[rev-vdW-DF2] Y8CN3 (No. 166): total magnetic moment per formula unit = 0.00 μB